Calculated properties

Hf2TiO6 [No. 14] by r2SCAN meta-GGA → mean atomic volume 11.1 Å³ per atom
Zr2Cr3Ir [No. 166] by SevenNet-l3i5 (machine-learned potential) → frequency of the lowest Γ-point optical mode (negative values denote imaginary frequencies) 98.86 cm-1
Pd(111) on La2SiO5(−101) (X1 oxyorthosilicate structure) by r2SCAN+rVV10 (remark: this method failed a lab check: a work of adhesion's change between two substrates) → work of separation (WoS) 1.17 J m⁻², work of adhesion (lesser of the work of separation and twice the metal surface energy) 1.17 J m⁻², contact angle 112 degrees
Zr3CoIr2Al3 [P-62m] by r2SCAN meta-GGA → net magnetization 0.00 μB/atom